Ni3Pt (P63/mmc) by DFT (r2SCAN) -> m(Ni) 0.88 Bohr magnetons, m(Pt) 0.37 Bohr magnetons
PuLiBr3 (P21/m) by r2SCAN+U -> m(Pu) 5.58 Bohr magnetons